1. Pt$_{4}$S$_{2}$Se$_{5}$Te (P3m1): TM electronic DOS in a window of about ±0.4 eV centered on the Fermi energy 0.268 states/eV per atom
2. C$_{14}$H$_{18}$MgO$_{6}$ (P2$_{1}$/c): r2SCAN+rVV10 hydrostatic pressure coefficient of the energy gap -25.8 meV/GPa, computed ∂E$_{g}$/∂(ln V) 0.28 eV, computed derivative of the smallest direct gap with respect to ln V 0.04 eV, hydrostatic bulk modulus 10.9 GPa
3. wurtzite BeO, [1-100], [11-20] shear strain component = +6.75%: r2SCAN+D3(BJ)-ATM frequency of the lowest Γ-point optical mode (negative values denote imaginary frequencies) 331.1 cm^-1, mean electronic dielectric constant ε$_{∞}$ 2.953, directionally averaged long-wavelength refractive index 1.718 [lab value: unstrained BeO (P63mc): electronic permittivity 2.93 (infrared Lorentz oscillator parameter); unstrained BeO (hexagonal, P63mc): refractive index 1.72 (at 589 nm)]
4. Ba$_{3}$La$_{4}$O$_{9}$ (R3): r2SCAN meta-GGA cell volume per atom 19.8 Å3/atom
5. α-NiS: r2SCAN+rVV10 mass density 5.43 g/cm3, ΔE vs. competing phases -26 meV per atom, atomisation energy per atom 4.50 eV atom⁻¹ [lab value: density 5.5 g/cm³ (NiAs type); NiS (phase not stated): cohesive energy 797 kJ/mol (heats of formation)]
6. α-Al$_{2}$O$_{3}$, pair made of substitutional Ca on the Al site and substitutional Ca on the Al site: HSE06 hybrid DFT association energy (($\mathrm{Ca_{Al}}$–$\mathrm{Ca_{Al}}$)$^{×}$ formed from $\mathrm{Ca_{Al}}^{×}$ + $\mathrm{Ca_{Al}}^{×}$, positive means attraction) 0.94 eV, association energy (($\mathrm{Ca_{Al}}$–$\mathrm{Ca_{Al}}$)′ formed from $\mathrm{Ca_{Al}}$′ + $\mathrm{Ca_{Al}}^{×}$, positive means attraction) 0.44 eV, association energy (($\mathrm{Ca_{Al}}$–$\mathrm{Ca_{Al}}$)′′ formed from $\mathrm{Ca_{Al}}$′ + $\mathrm{Ca_{Al}}$′, positive means attraction) -0.41 eV
7. Ti2Nb3CN4 (P-6m2), neutral Nb vacancy (site 2 of 2), 40-atom cell: v2-sregTM electronic DOS in a window of about ±0.4 eV centered on the Fermi energy 0.456 states/eV per atom
8. Gd3YO (Pm-3m), at 0.5 GPa: PBEsol+SOC net magnetization 4.31 μB per atom